crystal & space group & method & remark & paramagnetic Curie temperature θ_p with 4f moments omitted [K] \\
\hline
monoclinic Nd2CoPtO6 & P21/c & r²SCAN+U & Some of its fitted couplings may be false, so none of these values can be relied on & 2.1 \\
Dy2Tc2O7 & Fd-3m & DFT-r2SCAN & - & -234 \\